Computed values

Task: estimate the r²SCAN with HSE06 band edges result for a nitrogen dopant on an oxygen site (N$_\text{O}$) in M'-YTaO$_{4}$ in P2/c, #13 (site 4g at 0.27 0.44 0.99) (remark: further charges may be stable).
Answer: ε(+3/+2) − E$_{v}$ 1.63 eV, E$_{c}$ − ε(+3/+2) 4.04 eV, ε(+2/+1) − E$_{v}$ 1.70 eV, E$_{c}$ − ε(+2/+1) 3.97 eV, ε(+1/0) − E$_{v}$ 1.74 eV and E$_{c}$ − ε(+1/0) 3.94 eV

Task: estimate the r²SCAN with HSE06 band edges result for the molybdenum interstitial (Mo$_\text{i}$) in Dy$_{2}$O$_{3}$ in Ia$\bar{3}$, #206 (remark: further charges may be stable; 4f levels left out).
Answer: ε(+6/+5) − E$_{v}$ 0.53 eV, E$_{c}$ − ε(+6/+5) 4.96 eV, ε(+5/+4) − E$_{v}$ 1.09 eV, E$_{c}$ − ε(+5/+4) 4.39 eV, ε(+4/+3) − E$_{v}$ 1.34 eV and E$_{c}$ − ε(+4/+3) 4.14 eV

Task: estimate the DD-RSH-CAM result for Mg on La's site in LaAsO4 in I41/a (remark: further charges may be stable).
Answer: ε(+1/-1) − E$_{v}$ 2.30 eV and E$_{c}$ − ε(+1/-1) 5.73 eV

Q: What does HSE06 hybrid DFT give for a vacancy of O next to interstitial H in wurtzite BeO in P63mc (remark: the atom fills the vacancy)?
A: The ε(+3/+1) − E$_{v}$ is 1.56 eV, the E$_{c}$ − ε(+3/+1) is 8.01 eV, the ε(+1/-1) − E$_{v}$ is 7.07 eV and the E$_{c}$ − ε(+1/-1) is 2.51 eV.

Task: estimate the HSE06 hybrid DFT result for Ge on Si's site next to interstitial C in diamond cubic Si in Fd-3m.
Answer: ε(+1/0) − E$_{v}$ 0.33 eV, E$_{c}$ − ε(+1/0) 0.82 eV, ε(0/-1) − E$_{v}$ 1.02 eV and E$_{c}$ − ε(0/-1) 0.12 eV

Q: What does r²SCAN+rVV10 with HSE06 band edges give for interstitial Al in K3Al2As3 in P21/m?
A: The ε(0/-1) − E$_{v}$ is 1.59 eV.

Q: What does r²SCAN+rVV10 with HSE06 band edges give for a vacancy on the rubidium sublattice (V$_\text{Rb}$) in RbTi$_{2}$Br$_{9}$ in P2/c, #13 (remark: further charges may be stable)?
A: The ε(0/-1) − E$_{v}$ is 0.77 eV and the E$_{c}$ − ε(0/-1) is 1.93 eV.

Q: What does HSE06 hybrid DFT give for a lanthanum dopant on an yttrium site (La$_\text{Y}$) in YF$_{3}$ in P6$_{3}$/m, #176?
A: The ε(0/-1) − E$_{v}$ is 10.08 eV and the E$_{c}$ − ε(0/-1) is 0.35 eV.

Q: What does r²SCAN with HSE06 band edges give for interstitial As in SrCuAs in P63/mmc (remark: further charges may be stable)?
A: The ε(0/-1) − E$_{v}$ is 0.01 eV and the E$_{c}$ − ε(0/-1) is 0.53 eV.

Q: What does r2SCAN meta-GGA give for a rhenium dopant on a tungsten site complexed with a vacancy on the sulfur sublattice (Re$_\text{W}$–V$_\text{S}$) in 2H-WS$_{2}$?
A: The ε(+1/0) − E$_{v}$ is -0.01 eV and the ε(0/-1) − E$_{v}$ is 0.74 eV.

Q: What does HSE06 hybrid DFT give for the hydrogen interstitial (H$_\text{i}$) in Ga$_{2}$O$_{3}$ in Pbcn, #60?
A: The ε(+1/0) − E$_{v}$ is 4.28 eV and the E$_{c}$ − ε(+1/0) is 0.01 eV.

Q: What does r2SCAN meta-GGA give for a vacancy on the silicon sublattice complexed with the fluorine interstitial (V$_\text{Si}$–F$_\text{i}$) in 4H-SiC in P6$_{3}$mc, #186 (remark: v_Si–F_i can rearrange into a lower defect)?
A: The ε(0/-1) − E$_{v}$ is 1.45 eV, the ε(-1/-2) − E$_{v}$ is 2.15 eV and the ε(-2/-3) − E$_{v}$ is 2.57 eV.

Q: What does r²SCAN with HSE06 band edges give for O vacancy in delafossite YCuO2 in R-3m (remark: further charges may be stable)?
A: The ε(+2/+1) − E$_{v}$ is 1.01 eV, the E$_{c}$ − ε(+2/+1) is 2.91 eV, the ε(+1/0) − E$_{v}$ is 1.39 eV and the E$_{c}$ − ε(+1/0) is 2.52 eV.

Q: What does r²SCAN with HSE06 band edges give for Li on Zn's site in Zn2Si2SbAs3 in C2?
A: The ε(0/-1) − E$_{v}$ is 0.02 eV and the E$_{c}$ − ε(0/-1) is 1.36 eV.

Q: What does r²SCAN with HSE06 band edges give for K on Ga's site in wurtzite GaN in P63mc?
A: The ε(+1/0) − E$_{v}$ is 0.89 eV, the E$_{c}$ − ε(+1/0) is 2.31 eV, the ε(-1/-2) − E$_{v}$ is 1.75 eV and the E$_{c}$ − ε(-1/-2) is 1.44 eV.

Q: What does r2SCAN meta-GGA give for a tungsten dopant on a silicon site (W$_\text{Si}$) in amorphous Si$_{4}$N$_{2}$O$_{5}$ (mean over sites) (remark: the same calculation in HSE06 failed its lab check in oxides; a learned potential made the glass)?
A: The ε(+2/+1) − E$_{v}$ is -0.02 eV, the ε(+1/0) − E$_{v}$ is 1.72 eV and the ε(0/-1) − E$_{v}$ is 2.92 eV.